Q: What does r2SCAN+rVV10 give for KLaSiSe4 [P21]?
A: The unit cell volume (Z = 2) is 403.3 Å³.

Task: estimate the r2SCAN result for Ta$_2$TiCN$_2$ [P6$_3$mc].
Answer: unit cell volume 125.3 Å³, number of formula units Z 2 and volume per atom 10.44 Å³

Q: What does r2SCAN give for Y$_2$Cu$_2$HgTe$_5$ (yttrium copper mercury telluride) [R3m]?
A: The unit cell volume (hexagonal axes) is 889.2 Å³, the number of atoms in the cell is 30 and the volume per atom is 29.64 Å³.

Task: estimate the PBEsol result for Ca$_3$ScTi$_2$O$_9$ (calcium scandium titanium oxide) [P$\bar{3}$m1].
Answer: volume of the unit cell 180.3 Å³ and number of atoms in the cell 15

Q: What does r2SCAN give for Bi$_2$WO$_6$ (bismuth tungsten oxide) [Aea2]?
A: The unit cell volume is 502.2 Å³ and the number of atoms in the cell is 36.

Task: estimate the optPBE-vdW result for ordered Sn$_{0.25}$Ge$_{0.625}$Si$_{0.125}$ [P3m1].
Answer: unit-cell volume 213.6 Å³ and number of atoms in the cell 8

Q: What does PBE+D3 give for CaTa4O11 [P6322]?
A: The unit cell volume (32 atoms) is 415.4 Å³.

Task: estimate the MACE-MPA-0 (machine-learned potential) result for HfTiInN (hafnium titanium indium nitride) [P$\bar{3}$m1].
Answer: unit cell volume 125.8 Å³ and number of formula units Z 2

Q: What does r2SCAN give for Pb$_4$S$_2$SeTe [Pmmm]?
A: The conventional cell volume is 236.5 Å³, the number of formula units Z is 1 and the volume per atom is 29.56 Å³.

Q: What does PBEsol give for Mn$_2$MgB$_2$ (manganese magnesium boride) [Cmmm]?
A: The volume of the unit cell (10 atoms) is 96.89 Å³ and the volume per atom is 9.689 Å³.

Q: What does HSE06 give for AgCuMgSiSe$_4$ [I$\bar{4}$]?
A: The unit cell volume (16 atoms) is 379.7 Å³.

Q: What does r2SCAN give for ThNi$_4$Be$_5$Si$_4$ (thorium nickel beryllium silicide) [I4/mcm]?
A: The cell volume is 642.3 Å³ and the number of formula units Z is 4.